According to r2SCAN+rVV10, triclinic La3AlCrSe7 (P1, No. 1) (at 300 K) has a third- to second-order force ratio F_3/F_2 in percent at classical thermal displacements of 18, a four-phonon scattering as a percentage of all scattering of heat-carrying phonons of 10 and a Wigner coherence term as a percentage of total κ_L of 36.